Computed values

formula, symmetry, system, functional, remark, result
ordered Sn0.5Ge0.25Si0.25, Pmm2, (001)-plane biaxial strain: +1.5%, DFT-r2SCAN, -, "density of states within about 0.2 eV of the Fermi level 0.039 states/eV per atom; energy relative to the unstrained cell 3.805 meV/atom; mean in-plane stress, positive in tension 1.422 GPa"
L11 PtPd, R-3m, -, DFT-r2SCAN, -, "density of states within about 0.2 eV of the Fermi level 1.803 states/eV per atom; mean Fermi velocity 3.519 10⁵ m/s; Drude plasma energy (mean over directions) 7.657 eV; Drude plasma energy (in the basal plane) 7.911 eV; Drude plasma energy (along c) 7.121 eV; resistivity times mean free path, ρλ (mean over directions) 4.520 10⁻¹⁶ Ω m²"
Sc2RuIr intermetallic, P4/mmm, -, DFT-HSE06, -, density of states within about 0.2 eV of the Fermi level 0.346 states/eV per atom; mean Fermi velocity 8.231 10⁵ m/s
Ir5Pt intermetallic, P4/mmm, "(1 1 0)-oriented surface, t_film = 7.7 Å", WC, doubtful, density of states within about 0.2 eV of the Fermi level 1.430 states/eV per atom
Ti6Al2C (titanium aluminum carbide), Fm-3m, -, BEEF-vdW, -, density of states within about 0.2 eV of the Fermi level 1.202 states/eV per atom; spin polarisation near the Fermi level -35.48 %; largest spin moment on one atom 0.228 μB
RuCuGa2 intermetallic, P4/mmm, -, DFT-HSE06, -, density of states within about 0.2 eV of the Fermi level 0.212 states/eV per atom; mean Fermi velocity 8.734 10⁵ m/s
TiV4W intermetallic, F-43m, -, DFT-PBEsol, -, density of states within about 0.2 eV of the Fermi level 1.533 states/eV per atom; shear modulus (Hill average) 43.87 GPa; Young's modulus (Hill average) 122.9 GPa; elastic constant C11 280.9 GPa; elastic constant C12 169.2 GPa; elastic constant C44 37.30 GPa
Zr2Au4ZnAl, P-3m1, -, DFT-PBEsol, -, density of states within about 0.2 eV of the Fermi level 0.487 states/eV per atom; shear modulus (Hill average) 55.72 GPa; Young's modulus (Hill average) 148.9 GPa; elastic constant C11 222.2 GPa; elastic constant C12 126.7 GPa; elastic constant C13 96.55 GPa
CoZn5 intermetallic, R32, -, DFT-r2SCAN, -, density of states within about 0.2 eV of the Fermi level 0.412 states/eV per atom
ordered Cd0.5Zn0.5PbSb2, I-4, -, DFT-r2SCAN, -, density of states within about 0.2 eV of the Fermi level 0.087 states/eV per atom
ordered BaMg0.75Zn0.25, P4/mmm, "+2.4% (001) biaxial strain, out-of-plane dimension fixed", DFT-PBEsol, -, "density of states within about 0.2 eV of the Fermi level 0.838 states/eV per atom; energy relative to the unstrained cell 5.468 meV/atom; mean in-plane stress, positive in tension 0.936 GPa"
Zr3Pd2In, P4/mmm, -, DFT-HSE06, -, density of states within about 0.2 eV of the Fermi level 0.668 states/eV per atom
VWS4, Amm2, on the lattice of NbWS4, r2SCAN+rVV10, -, density of states within about 0.2 eV of the Fermi level 0.235 states/eV per atom; spin polarisation near the Fermi level -48.77 %; largest spin moment on one atom 1.049 μB
Mg2ZnAl intermetallic, Amm2, -, HSEsol, -, density of states within about 0.2 eV of the Fermi level 0.295 states/eV per atom; mean Fermi velocity 11.43 10⁵ m/s
Nb3V3Fe2 intermetallic, Fmmm, "ordered, space group Fmmm, 75% unlike pairs", SCAN+rVV10, -, density of states within about 0.2 eV of the Fermi level 0.589 states/eV per atom
Sr2Cu2SiGe, P-6m2, -, DFT-HSE06, -, density of states within about 0.2 eV of the Fermi level 0.436 states/eV per atom; shear modulus (Hill average) 14.26 GPa; Young's modulus (Hill average) 39.41 GPa; elastic constant C11 83.98 GPa; elastic constant C12 78.63 GPa; elastic constant C13 21.74 GPa
SrTi2HfO6 (strontium titanium hafnium oxide), P-6m2, in the unit cell of SrAl2HfO6, DFT-PBEsol, -, density of states within about 0.2 eV of the Fermi level 0.843 states/eV per atom; spin polarisation near the Fermi level 83.99 %; largest spin moment on one atom 0.789 μB
aluminum antimonide, P63/mmc, (0001)-plane biaxial strain: +2%, HSEsol, -, "density of states within about 0.2 eV of the Fermi level 0.269 states/eV per atom; mean Fermi velocity 8.770 10⁵ m/s; mean in-plane stress, positive in tension 1.497 GPa"
BaLaFe2O6 (barium lanthanum iron oxide), P4/mmm, -, DFT-r2SCAN, -, density of states within about 0.2 eV of the Fermi level 0.235 states/eV per atom; spin polarisation near the Fermi level -12.78 %; largest spin moment on one atom 3.674 μB
ScTe, P63/mmc, -, DFT-r2SCAN, -, density of states within about 0.2 eV of the Fermi level 0.599 states/eV per atom
Re5Si (rhenium silicide), Cmmm, in the unit cell of Re5Ga, AM05, -, density of states within about 0.2 eV of the Fermi level 1.022 states/eV per atom
InGa4P2Sb3, R3m, at 4 GPa, r2SCAN+SOC, -, density of states within about 0.2 eV of the Fermi level 0.015 states/eV per atom
Ge3C, R-3m, -, mTASK, -, density of states within about 0.2 eV of the Fermi level 0.042 states/eV per atom
Ta4Nb3 intermetallic, I4/mmm, -, DFT-r2SCAN, -, density of states within about 0.2 eV of the Fermi level 1.393 states/eV per atom
Mo2Ni, I4/mcm, "+1.6% biaxial strain in the (001) plane, other dimensions held", DFT (LDA), -, density of states within about 0.2 eV of the Fermi level 1.094 states/eV per atom
Hf3TiN4, Pmmm, -, BLYP, -, density of states within about 0.2 eV of the Fermi level 0.379 states/eV per atom
La2RuPd, Fm-3m, "(110) surface, 5.0 Å film", DFT-r2SCAN, -, density of states within about 0.2 eV of the Fermi level 0.619 states/eV per atom
Rh3Zn intermetallic, P4/mmm, -, HSE12, -, density of states within about 0.2 eV of the Fermi level 0.483 states/eV per atom
ordered Sn0.5Ge0.25Si0.25N, I-4, -, DFT-PBEsol, -, density of states within about 0.2 eV of the Fermi level 0.060 states/eV per atom
LaTaP2, R-3m, -, DFT-HSE06, -, density of states within about 0.2 eV of the Fermi level 0.272 states/eV per atom; mean Fermi velocity 5.718 10⁵ m/s
LaIrAl intermetallic, P-62m, -, r2SCAN+rVV10+SOC, -, density of states within about 0.2 eV of the Fermi level 0.725 states/eV per atom
Ag2Te3, R-3m, -, DFT (LDA), -, density of states within about 0.2 eV of the Fermi level 0.555 states/eV per atom